Simulation summary

HgAlIO6 (P-31c) / r²SCAN with spin–orbit coupling / r2SCAN gap with SOC 1.45 eV
Hf3CPN (P-3m1) / DFT (r2SCAN) / magnitude of the N quadrupole coupling constant 0.212 MHz / highest ν_NQR(N) 0.159 MHz
a-ZrTaOx (Zr:Ta = 72:28) / r²SCAN+rVV10 (remark: a learned potential made the glass) / density (d) 6.276 g/cm^3 / elastic modulus 119.651 GPa / average cation coordination number 6.375 / mean bond distance 2.096 Å / formation energy -3.459 eV per atom
GaAlTiO5 (Amm2) / DFT (r2SCAN) (remark: without LO-TO splitting) / maximum zone-center phonon frequency (no LO-TO splitting) 868 1/cm
Pb2Bi2O2S3 (C2/m) / r²SCAN+rVV10 / magnetic moment 0.00 μ_B/atom
MgHgZnSe3 (P3m1), -3% biaxial strain in the (11-20) plane / PET-MAD-S 1.6 (machine-learned potential) / volume per atom 25.4 Å³/atom
AgFe2S3 (P2_1/c) / DFT (r2SCAN) / 11 component of the elastic stiffness tensor in Voigt notation 90.2 GPa / 12 component of the elastic stiffness tensor in Voigt notation 38.5 GPa / 13 component of the elastic stiffness tensor in Voigt notation 47.9 GPa / 22 component of the elastic stiffness tensor in Voigt notation 59.1 GPa / 23 component of the elastic stiffness tensor in Voigt notation 35.6 GPa / 33 component of the elastic stiffness tensor in Voigt notation 81.9 GPa
monoclinic Bi4Ti3O12, Bi_i defect / r²SCAN with HSE06 band edges (remark: From another starting structure this defect rearranged the whole cell, so a lower form exists, its energies are upper limits, and its levels may be wrong) / transition level ε(+3/+1) measured from the VBM 2.85 eV / transition level ε(+3/+1) measured down from the CBM 0.99 eV
AgVO3·H2O (Pnma), Vac_O defect, site 4c at 0.45 0.25 0.84 / r²SCAN+rVV10 with HSE06 band edges / ZPL position for hole capture by a center of charge 0 1.75 eV / E_rel (h⁺ capture at q = 0) 1.08 eV / photoluminescence peak energy for radiative recombination of a valence-band hole with the defect in charge state 0 0.67 eV / FWHM at 300 K of the luminescence from hole capture by a centre of charge 0 0.57 eV
Cs2KCu3P2 (R-3m) / r²SCAN+rVV10 / Bader partial charge averaged over Cs sites 0.67 e / Bader partial charge averaged over K sites 0.82 e / Bader partial charge averaged over Cu sites 0.00 e / Bader partial charge averaged over P sites -1.08 e
CuGe2P3 (010) (Cc), 5.7 Å film / GAM / calculated band gap 0.00 eV; vs experimental value: bulk CuGe2P3 (phase not stated): band gap = 0.9 eV (298 K)
NaMgCrF6 (P-31c) / r²SCAN+U / onset of opposite-spin states below the top of the valence band 2.26 eV / spin splitting between the conduction band edges 0.80 eV